First-principles data

r2SCAN shifted to the HSE06 gap with spin–orbit coupling run on K2TlCdCl5 [Immm, no. 71] finished: static refractive index n(0) = 1.73, electronic contribution to the dielectric constant = 3.00, refractive index n (λ = 589 nm) = 1.77, optical anisotropy Δn in the long-wavelength limit = 0.029, double refraction for 589 nm light = 0.034, ν_d = 31
r2SCAN+rVV10 shifted to the HSE06 gap run on Cd5Ga2Se8 [I-4m2, no. 119] finished: calculated absorption onset energy minus bandgap = 0.05 eV, direct-transition absorption onset at α = 10 × 10⁴ cm⁻¹ = 3.06 eV, direct contribution to the absorption coefficient at 589 nm = 3.5 per μm, ideal solar conversion efficiency of a 0.5 micron thick PV cell without phonon-assisted absorption = 25.0 %
DFT-r2SCAN run on AuZn5Ga2 [Cm, no. 8] finished: plasma energy = 6.93 eV, Fermi velocity v_F (rms) = 10.6 ×10⁵ m/s, ρλ = 11.6 ×10⁻¹⁶ Ω m², ω_p,min = 5.73 eV, ω_p,max = 8.35 eV, product of resistivity and electron mean free path along the most favourable axis = 8.53 ×10⁻¹⁶ Ω m²
r2SCAN shifted to the HSE06 gap run on Ag2TiF8 [P-3m1, no. 164] finished: ordinary-ray index of refraction at a wavelength of 589 nm = 1.78, real part of the refractive index for E ∥ c at 589 nm = 4.05
r2SCAN+rVV10 run on K3TbY2S6 [C2/m, no. 12] (remark: 4f levels left out) finished: energy above the hull (EAH) = 0.0 meV/atom, density = 3.50 g/cc
DFT-r2SCAN run on TlO3Cl [R3m, no. 160] finished: density = 5.659 g/cc, average nearest-neighbor distance = 1.793 angstrom, unit-cell edge length a = 6.036 angstrom, average distance from the Tl site to its 19 nearest neighbors = 3.384 angstrom [measured: density = 5.5 g/cm³ (trigonal), a = 6.06, c = 8.15 Å (G0_7)]
DFT-r2SCAN run on MgGaF6 [Fm-3m, no. 225] finished: C_abs/V of a small sphere in water (400–700 nm) = 0.74 μm²/μm³, C_abs/V of a small sphere in water (700–1350 nm) = 8.6 μm²/μm³
DFT-r2SCAN run on Pd3Cu2In [Cmmm] finished: avg. Bader charge (Pd) = -0.38 e, avg. Bader charge (Cu) = 0.21 e, avg. Bader charge (In) = 0.73 e
DFT-r2SCAN run on Ba2Ru2Ga5 [P4/mmm, no. 123] finished: plasma energy = 3.29 eV, Fermi velocity v_F (rms) = 6.88 ×10⁵ m/s, ρλ = 33.5 ×10⁻¹⁶ Ω m², ω_p,min = 1.92 eV, ω_p,max = 3.79 eV, product of resistivity and electron mean free path along the most favourable axis = 26.0 ×10⁻¹⁶ Ω m²
DFT-r2SCAN run on SrUN2 [R-3m, no. 166] finished: V/N = 16.6 A^3/atom
DFT-r2SCAN run on Nb3V2Rh [Cmmm] finished: N(E_F) = 0.63 per eV per atom
r2SCAN+U run on NaNiP3O9 [R3, no. 146] finished: average electron effective mass = 33.00 m_e